Al$_{5}$Cu$_{6}$ (space group No. 15)
functional: DFT (PBEsol)
volume of the conventional unit cell (Z = 4): 626.5 Å³
volume per atom: 14.24 Å³